monoclinic Y2GeO5 (C2/c), for T = 600 K / r2SCAN meta-GGA / Λ_median of heat-carrying phonons 9.4 nm / median phonon group velocity (heat-carrying modes) 2.8 km s⁻¹ / median lifetime of heat-carrying phonons 2.9 ps
GeSi2As3 (C2/m), at 600 K / r²SCAN+rVV10 / lattice thermal conductivity κ_L in the a direction 2.9 W/(m K) / lattice thermal conductivity κ_l in the b direction 19 W/(m K) / c-axis lattice thermal conductivity 4.0 W/(m K)
tetragonal Sr2SmCu2TaO8 (P4/mmm) / r²SCAN and HSE06 / wavenumber of the most intense infrared band 672 cm⁻¹ / band strength A of the most intense IR absorption 3043 km/mol / total intensity of the IR-active modes 14454 km/mol / highest polar LO phonon frequency 786 cm⁻¹
monoclinic Ag4ZnGa5 (C2/m) / r2SCAN meta-GGA / reflection dip wavelength λ_dip 460 nm / reflectance at the dip minimum 68 %
trigonal CrTi2Te6 (P-3m1) / r²SCAN+rVV10 / fractional change in magnetic moment per fractional change in volume 0.39 / bulk modulus B 33.3 GPa
tetragonal ZrPt5P (P4/mmm) / r2SCAN meta-GGA / modulus of rigidity (G) 62.1 GPa / tensile modulus 171 GPa / Poisson ratio 0.38 / ρ 16.4 g/cm^3 / bulk modulus B 229 GPa / universal elastic anisotropy index 0.52
alumotantite (AlTaO4) / r2SCAN meta-GGA / elastic constant C11 412 GPa / elastic constant C12 183 GPa / elastic constant C13 193 GPa / elastic constant C22 441 GPa / elastic constant C23 164 GPa / elastic constant C33 427 GPa
MgCdTe2 (P-4m2), Cd on Te's site / HSE06 hybrid DFT (remark: further charges may be stable) / (+2/0) CTL above the VBM 1.36 eV / (+2/0) CTL below the CBM 1.01 eV
orthorhombic Si2(CN2)N2 (Aea2), Cu_i / r²SCAN with HSE06 band edges (remark: further charges may be stable) / spectral width of the emission at room temperature (h⁺ capture, initial q = -1) 0.80 eV
La6CoPtIn2 (P-1) / r2SCAN meta-GGA / N_5d(E_F) of La in states/(eV·La atom) 0.71 / N_4f(E_F) of La in states/(eV·La atom) 0.094 / N_3d(E_F) of Co in states/(eV·Co atom) 0.21 / N_5d(E_F) of Pt in states/(eV·Pt atom) 0.066 / N_5s(E_F) of In in states/(eV·In atom) 0.013 / N_5p(E_F) of In in states/(eV·In atom) 0.73
tetragonal Ti3Pd12Al (P4/mmm) / r2SCAN meta-GGA / DOS at E_F 0.17 per eV per atom
tetragonal SrCo2V2O8 (I4_1cd) / r²SCAN+U and HSE06 / highest polar LO phonon frequency 919 cm⁻¹
tetragonal AgInGeTe4 (I-4), Va_Ag, growth conditions giving the lowest defect formation energy / r²SCAN+rVV10 with HSE06 band edges / ΔE_f(q = 0) with the Fermi energy at the VBM 1.00 eV / ΔE_f(q = -1) with the Fermi energy at the VBM 1.03 eV
hexagonal Ca2Pt3Si (P6_3/mmc) / r2SCAN meta-GGA / modulus of rigidity (G) 62.3 GPa / tensile modulus 162 GPa / Poisson ratio 0.30 / ρ 10.7 g/cm^3 / bulk modulus B 135 GPa / universal elastic anisotropy index 0.87
tetragonal Ta4FeGe (P4/mcc) / r2SCAN meta-GGA / ρλ product along the least favorable axis 38.8 ×10⁻¹⁶ Ω m²
trigonal CaCd2Sb2 (P-3m1) / M06-HF / computed band-gap energy 5.34 eV